We ran HSE06 on Yb2NiRuO6 (C2/m) and found that its largest absolute integrated magnetization in any Ni atomic sphere is 1.67 μ_B, its largest absolute integrated magnetization in any Ru atomic sphere is 1.14 μ_B and its largest absolute integrated magnetization in any Yb atomic sphere is 0.98 μ_B.